DFT results

Ga<sub>2</sub>Sn in Fd-3m, No. 227 was studied in r2SCAN, where its distance to the convex hull equals 216 meV per atom, its cohesive energy equals 2.76 eV/atom, its N(E<sub>F</sub>) equals 0.45 per eV per atom, its bare Sommerfeld coefficient equals 3.18 mJ/(mol K²), its mass per unit volume equals 6.76 g/cm3 and its SOC-corrected formation energy equals 0.220 eV/atom.
La<sub>3</sub>CoGa<sub>5</sub> in P-62m, No. 189 was studied in r2SCAN, where its distance to the convex hull equals 144 meV per atom, its cohesive energy equals 3.97 eV/atom, its N(E<sub>F</sub>) equals 0.68 per eV per atom, its bare Sommerfeld coefficient equals 14.40 mJ/(mol K²) and its mass per unit volume equals 6.91 g/cm3.
Sc<sub>6</sub>PtAl<sub>5</sub> in Cmmm, No. 65 was studied in r2SCAN, where its distance to the convex hull equals 57 meV per atom, its cohesive energy equals 4.57 eV/atom, its N(E<sub>F</sub>) equals 0.54 per eV per atom, its bare Sommerfeld coefficient equals 15.4 mJ/(mol K²), its mass per unit volume equals 4.37 g/cm3 and its SOC-corrected formation energy equals -0.585 eV/atom.
Within r2SCAN, Y<sub>2</sub>CoSn<sub>2</sub> in C2/m, No. 12 is found to have a distance to the convex hull of 62 meV per atom, a cohesive energy of 4.52 eV/atom, a N(E<sub>F</sub>) of 0.42 per eV per atom, a bare Sommerfeld coefficient of 4.90 mJ/(mol K²), a mass per unit volume of 6.71 g/cm3 and a SOC-corrected formation energy of -0.622 eV/atom.
Pu<sub>2</sub>Ni<sub>17</sub> in P6<sub>3</sub>/mmc, No. 194 was studied in r2SCAN, where its distance to the convex hull equals 32 meV per atom, its cohesive energy equals 4.61 eV/atom, its N(E<sub>F</sub>) equals 1.36 per eV per atom, its bare Sommerfeld coefficient equals 60.8 mJ/(mol K²), its mass per unit volume equals 10.57 g/cm3 and its SOC-corrected formation energy equals -0.121 eV/atom. Measurements on it find a density of 10.3 g/cm³ (Th2Ni17 type, X-ray).
Within r2SCAN, LaAuGa<sub>2</sub>Al<sub>4</sub> in P4/mmm, No. 123 is found to have a distance to the convex hull of 0.0 meV per atom, a cohesive energy of 3.97 eV/atom, a N(E<sub>F</sub>) of 0.21 per eV per atom, a bare Sommerfeld coefficient of 4.00 mJ/(mol K²), a mass per unit volume of 6.24 g/cm3 and a SOC-corrected formation energy of -0.560 eV/atom.
La<sub>2</sub>Pd<sub>6</sub>Ge<sub>3</sub> in P-62m, No. 189 was studied in r2SCAN, where its distance to the convex hull equals 46 meV per atom, its cohesive energy equals 4.80 eV/atom, its N(E<sub>F</sub>) equals 0.61 per eV per atom, its bare Sommerfeld coefficient equals 15.8 mJ/(mol K²) and its mass per unit volume equals 8.83 g/cm3.
Within r2SCAN, Zn<sub>17</sub>Ga<sub>2</sub> in R-3m, No. 166 is found to have a distance to the convex hull of 98 meV per atom, a cohesive energy of 1.52 eV/atom, a N(E<sub>F</sub>) of 0.27 per eV per atom, a bare Sommerfeld coefficient of 12.2 mJ/(mol K²) and a mass per unit volume of 7.00 g/cm3.
Within r2SCAN, CaLaRhGe<sub>2</sub> in C2/m, No. 12 is found to have a distance to the convex hull of 55 meV per atom, a cohesive energy of 4.71 eV/atom, a N(E<sub>F</sub>) of 0.54 per eV per atom, a bare Sommerfeld coefficient of 6.35 mJ/(mol K²) and a mass per unit volume of 6.10 g/cm3.
LaRh<sub>3</sub>Pt<sub>2</sub> in P6/mmm, No. 191 was studied in r2SCAN, where its distance to the convex hull equals 33 meV per atom, its cohesive energy equals 5.84 eV/atom, its N(E<sub>F</sub>) equals 0.74 per eV per atom, its bare Sommerfeld coefficient equals 10.38 mJ/(mol K²), its mass per unit volume equals 12.98 g/cm3 and its SOC-corrected formation energy equals -0.561 eV/atom.
Within r2SCAN, Ti<sub>2</sub>PdC in Cmcm, No. 63 is found to have a distance to the convex hull of 45 meV per atom, a cohesive energy of 6.03 eV/atom, a N(E<sub>F</sub>) of 0.71 per eV per atom, a bare Sommerfeld coefficient of 6.64 mJ/(mol K²) and a mass per unit volume of 6.79 g/cm3.
Sc<sub>4</sub>Ni<sub>2</sub>AlGe<sub>4</sub> in C2/m, No. 12 was studied in r2SCAN, where its distance to the convex hull equals 25 meV per atom, its cohesive energy equals 4.87 eV/atom, its N(E<sub>F</sub>) equals 0.33 per eV per atom, its bare Sommerfeld coefficient equals 8.5 mJ/(mol K²) and its mass per unit volume equals 5.56 g/cm3.